## SrSnB2S6 (R-3)
r2SCAN results
B/G: 2.41
longitudinal speed of sound: 5.08 km s⁻¹
transverse sound velocity: 2.63 km s⁻¹
Debye sound velocity vD: 2.94 km s⁻¹
ΘD: 310 K
minimum phonon thermal conductivity: 0.72 W/(m K)

## Ba4TaP4 (P42/nmc)
r²SCAN+rVV10 results
remark: metallic, and in good metals electrons carry most of the heat
B/G: 2.51
longitudinal speed of sound: 3.70 km s⁻¹
transverse sound velocity: 1.89 km s⁻¹
Debye sound velocity vD: 2.12 km s⁻¹
ΘD: 198 K
minimum phonon thermal conductivity: 0.41 W/(m K)

## CuMnGeS4 (Imma)
r2SCAN results
remark: metallic, and in good metals electrons carry most of the heat
B/G: 2.32
longitudinal speed of sound: 5.46 km s⁻¹
transverse sound velocity: 2.86 km s⁻¹
Debye sound velocity vD: 3.20 km s⁻¹
ΘD: 365 K
minimum phonon thermal conductivity: 0.92 W/(m K)

## DyWB4 (Pbam)
r2SCAN results
B/G: 1.11
longitudinal speed of sound: 7.06 km s⁻¹
transverse sound velocity: 4.52 km s⁻¹
Debye sound velocity vD: 4.96 km s⁻¹
ΘD: 673 K
minimum phonon thermal conductivity: 1.9 W/(m K)

## ScPd2Sn2 (Pmmn)
r2SCAN results
remark: metallic, and in good metals electrons carry most of the heat
B/G: 3.31
longitudinal speed of sound: 4.30 km s⁻¹
transverse sound velocity: 2.00 km s⁻¹
Debye sound velocity vD: 2.25 km s⁻¹
ΘD: 246 K
minimum phonon thermal conductivity: 0.62 W/(m K)

## NaFeP2O6F2 (P21/c)
r²SCAN+U results
B/G: 1.95
longitudinal speed of sound: 5.54 km s⁻¹
transverse sound velocity: 3.06 km s⁻¹
Debye sound velocity vD: 3.41 km s⁻¹
ΘD: 439 K
minimum phonon thermal conductivity: 1.2 W/(m K)

## Cu2CoMn3(PO4)6 (P1)
r²SCAN+U results
B/G: 2.74
longitudinal speed of sound: 7.49 km s⁻¹
transverse sound velocity: 3.71 km s⁻¹
Debye sound velocity vD: 4.16 km s⁻¹
ΘD: 547 K
minimum phonon thermal conductivity: 1.6 W/(m K)

## BaP (C2/m)
r²SCAN+rVV10 results
B/G: 2.20
longitudinal speed of sound: 3.74 km s⁻¹
transverse sound velocity: 1.99 km s⁻¹
Debye sound velocity vD: 2.22 km s⁻¹
ΘD: 212 K
minimum phonon thermal conductivity: 0.44 W/(m K)

## Ag6Si (P4/mmm)
r2SCAN results
remark: metallic, and in good metals electrons carry most of the heat
B/G: 3.83
longitudinal speed of sound: 3.81 km s⁻¹
transverse sound velocity: 1.68 km s⁻¹
Debye sound velocity vD: 1.89 km s⁻¹
ΘD: 216 K
minimum phonon thermal conductivity: 0.59 W/(m K)

## CaLaTi2O6 (Pc)
r²SCAN+U results
B/G: 2.11
longitudinal speed of sound: 7.53 km s⁻¹
transverse sound velocity: 4.06 km s⁻¹
Debye sound velocity vD: 4.53 km s⁻¹
ΘD: 591 K
minimum phonon thermal conductivity: 1.7 W/(m K)

## C10H6N4O5Zn (P-1)
r²SCAN+rVV10 results
B/G: 2.18
longitudinal speed of sound: 4.98 km s⁻¹
transverse sound velocity: 2.65 km s⁻¹
Debye sound velocity vD: 2.97 km s⁻¹
ΘD: 422 K
minimum phonon thermal conductivity: 1.3 W/(m K)

## Zr3AlS (Cmcm)
r2SCAN results
remark: metallic, and in good metals electrons carry most of the heat
B/G: 2.20
longitudinal speed of sound: 6.00 km s⁻¹
transverse sound velocity: 3.19 km s⁻¹
Debye sound velocity vD: 3.57 km s⁻¹
ΘD: 390 K
minimum phonon thermal conductivity: 0.93 W/(m K)

## Y3Pd3Cu (Imm2)
r2SCAN results
remark: metallic, and in good metals electrons carry most of the heat
B/G: 3.40
longitudinal speed of sound: 4.19 km s⁻¹
transverse sound velocity: 1.92 km s⁻¹
Debye sound velocity vD: 2.17 km s⁻¹
ΘD: 233 K
minimum phonon thermal conductivity: 0.58 W/(m K)

## eta-carbide Mo3Ni3C
r2SCAN results
remark: metallic, and in good metals electrons carry most of the heat
B/G: 2.34
longitudinal speed of sound: 6.85 km s⁻¹
transverse sound velocity: 3.57 km s⁻¹
Debye sound velocity vD: 4.00 km s⁻¹
ΘD: 522 K
minimum phonon thermal conductivity: 1.5 W/(m K)

## LiPd7 (Fm-3m)
r2SCAN results
remark: metallic, and in good metals electrons carry most of the heat
B/G: 2.76
longitudinal speed of sound: 4.73 km s⁻¹
transverse sound velocity: 2.34 km s⁻¹
Debye sound velocity vD: 2.62 km s⁻¹
ΘD: 320 K
minimum phonon thermal conductivity: 0.88 W/(m K)

## Ti2TaBi (P4/mmm)
r2SCAN results
remark: metallic, and in good metals electrons carry most of the heat
B/G: 1.93
longitudinal speed of sound: 4.55 km s⁻¹
transverse sound velocity: 2.52 km s⁻¹
Debye sound velocity vD: 2.80 km s⁻¹
ΘD: 314 K
minimum phonon thermal conductivity: 0.75 W/(m K)

## CrZr6I12 (R-3)
r²SCAN+rVV10 results
B/G: 1.33
longitudinal speed of sound: 2.82 km s⁻¹
transverse sound velocity: 1.72 km s⁻¹
Debye sound velocity vD: 1.90 km s⁻¹
ΘD: 175 K
minimum phonon thermal conductivity: 0.33 W/(m K)

## MnRuGe (P-62m)
r2SCAN results
remark: metallic, and in good metals electrons carry most of the heat
B/G: 2.16
longitudinal speed of sound: 5.61 km s⁻¹
transverse sound velocity: 3.00 km s⁻¹
Debye sound velocity vD: 3.35 km s⁻¹
ΘD: 410 K
minimum phonon thermal conductivity: 1.1 W/(m K)

## Sc5MgZr4 (P4/mmm)
r2SCAN results
remark: metallic, and in good metals electrons carry most of the heat
B/G: 1.95
longitudinal speed of sound: 5.02 km s⁻¹
transverse sound velocity: 2.77 km s⁻¹
Debye sound velocity vD: 3.09 km s⁻¹
ΘD: 320 K
minimum phonon thermal conductivity: 0.71 W/(m K)

## BaRuZn2Ga (P4/mmm)
r2SCAN results
remark: metallic, and in good metals electrons carry most of the heat
B/G: 2.26
longitudinal speed of sound: 4.30 km s⁻¹
transverse sound velocity: 2.27 km s⁻¹
Debye sound velocity vD: 2.54 km s⁻¹
ΘD: 265 K
minimum phonon thermal conductivity: 0.61 W/(m K)

## Y4ZnSeS2 (P2/m)
r2SCAN results
remark: metallic, and in good metals electrons carry most of the heat
B/G: 1.74
longitudinal speed of sound: 5.20 km s⁻¹
transverse sound velocity: 2.97 km s⁻¹
Debye sound velocity vD: 3.30 km s⁻¹
ΘD: 346 K
minimum phonon thermal conductivity: 0.77 W/(m K)

## C5H12AlN (P21/c)
r²SCAN+rVV10 results
B/G: 1.73
longitudinal speed of sound: 3.84 km s⁻¹
transverse sound velocity: 2.19 km s⁻¹
Debye sound velocity vD: 2.44 km s⁻¹
ΘD: 355 K
minimum phonon thermal conductivity: 1.1 W/(m K)

## Eu3Ga4Ge6 (C2/m)
r2SCAN results
remark: metallic, and in good metals electrons carry most of the heat
B/G: 1.41
longitudinal speed of sound: 4.15 km s⁻¹
transverse sound velocity: 2.51 km s⁻¹
Debye sound velocity vD: 2.77 km s⁻¹
ΘD: 295 K
minimum phonon thermal conductivity: 0.65 W/(m K)

## Sc4AsPSe2 (P2/m)
r2SCAN results
remark: metallic, and in good metals electrons carry most of the heat
B/G: 1.48
longitudinal speed of sound: 6.13 km s⁻¹
transverse sound velocity: 3.65 km s⁻¹
Debye sound velocity vD: 4.04 km s⁻¹
ΘD: 443 K
minimum phonon thermal conductivity: 1.0 W/(m K)

## KOH·4H2O (P21/c)
r²SCAN+rVV10 results
B/G: 2.83
longitudinal speed of sound: 4.39 km s⁻¹
transverse sound velocity: 2.15 km s⁻¹
Debye sound velocity vD: 2.42 km s⁻¹
ΘD: 349 K
minimum phonon thermal conductivity: 1.1 W/(m K)

## Ta3MnB7 (Cmcm)
r2SCAN results
remark: metallic, and in good metals electrons carry most of the heat
B/G: 1.40
longitudinal speed of sound: 7.34 km s⁻¹
transverse sound velocity: 4.44 km s⁻¹
Debye sound velocity vD: 4.91 km s⁻¹
ΘD: 703 K
minimum phonon thermal conductivity: 2.1 W/(m K)

## SrLa2Cu2O6 (I4/mmm)
r2SCAN results
B/G: 1.98
longitudinal speed of sound: 5.95 km s⁻¹
transverse sound velocity: 3.27 km s⁻¹
Debye sound velocity vD: 3.65 km s⁻¹
ΘD: 457 K
minimum phonon thermal conductivity: 1.2 W/(m K)

## NdCoSi (P4/nmm)
r2SCAN results
remark: metallic, and in good metals electrons carry most of the heat
B/G: 1.62
longitudinal speed of sound: 4.29 km s⁻¹
transverse sound velocity: 2.50 km s⁻¹
Debye sound velocity vD: 2.77 km s⁻¹
ΘD: 309 K
minimum phonon thermal conductivity: 0.73 W/(m K)

## ZnCr3(SO4)6 (R3)
r²SCAN+U results
B/G: 1.55
longitudinal speed of sound: 5.94 km s⁻¹
transverse sound velocity: 3.50 km s⁻¹
Debye sound velocity vD: 3.87 km s⁻¹
ΘD: 497 K
minimum phonon thermal conductivity: 1.3 W/(m K)

## BaSrAg2As2 (P-3m1)
r²SCAN+rVV10 results
B/G: 1.55
longitudinal speed of sound: 4.05 km s⁻¹
transverse sound velocity: 2.38 km s⁻¹
Debye sound velocity vD: 2.64 km s⁻¹
ΘD: 266 K
minimum phonon thermal conductivity: 0.56 W/(m K)

## Sr4CaFe5O15 (P4/m)
r²SCAN+U results
remark: metallic, and in good metals electrons carry most of the heat
B/G: 1.66
longitudinal speed of sound: 7.49 km s⁻¹
transverse sound velocity: 4.33 km s⁻¹
Debye sound velocity vD: 4.81 km s⁻¹
ΘD: 638 K
minimum phonon thermal conductivity: 1.8 W/(m K)

## Pr4As3 (I-43d)
r²SCAN+rVV10 results
remark: metallic, and in good metals electrons carry most of the heat
B/G: 2.16
longitudinal speed of sound: 4.13 km s⁻¹
transverse sound velocity: 2.21 km s⁻¹
Debye sound velocity vD: 2.47 km s⁻¹
ΘD: 246 K
minimum phonon thermal conductivity: 0.53 W/(m K)